AcScHfO5 (space group Pbam)
functional: r2SCAN
volume of the unit cell (32 atoms): 462.4 Å³